Computed values

Calculations on Os(0001) deposited on TiSi₂(010) (C54 type) with r2SCAN+rVV10 yield a spacing of 1.85 Å.